Computed values

PBE predicts that CePrAl2O6 in R32 (remark: 4f moments left out) has a magnetic moment of 1.0 μB/formula unit.